* Cl2Fe (No. 166): r2SCAN+rVV10 conventional cell volume (hexagonal axes, 9 atoms) 185.1 Å³, volume per atom 20.57 Å³
* O3Sr (No. 41): LAK cell volume V 231.2 Å³, number of atoms in the cell 16, volume per atom 14.45 Å³